formula, space group, theory, result
Er2SiO5, P21/c, r²SCAN, mean Er Bader volume 12.4 Å3; mean Si Bader volume 2.8 Å3; mean O Bader volume 13.9 Å3
Y5SrTe6, "C2/m, #12", r²SCAN+rVV10, mean Sr Bader volume 19.0 Å3; mean Y Bader volume 17.6 Å3; mean Te Bader volume 42.0 Å3
SnPdRhMg, "F-43m, #216", r²SCAN, mean Mg Bader volume 5.3 Å3; mean Rh Bader volume 21.3 Å3; mean Pd Bader volume 20.1 Å3; mean Sn Bader volume 17.8 Å3
TiH2I3, "P63/mmc, #194", r²SCAN+U+rVV10, mean Ti Bader volume 11.2 Å3; mean H Bader volume 11.7 Å3; mean I Bader volume 49.4 Å3
CaMo2O10P2, "C2/c, #15", r²SCAN+U, mean Ca Bader volume 12.6 Å3; mean Mo Bader volume 11.2 Å3; mean P Bader volume 2.7 Å3; mean O Bader volume 13.9 Å3
Cu4PdGe, "C2/m, #12", r²SCAN, mean Pd Bader volume 15.8 Å3; mean Cu Bader volume 11.5 Å3; mean Ge Bader volume 14.2 Å3
CsTlGe2F6, C2/c, r²SCAN, mean Cs Bader volume 36.0 Å3; mean Tl Bader volume 30.9 Å3; mean Ge Bader volume 19.7 Å3; mean F Bader volume 16.9 Å3
PbCaK2Cl6, "P21/c, #14", r²SCAN+rVV10, mean K Bader volume 21.5 Å3; mean Ca Bader volume 13.0 Å3; mean Pb Bader volume 23.8 Å3; mean Cl Bader volume 35.4 Å3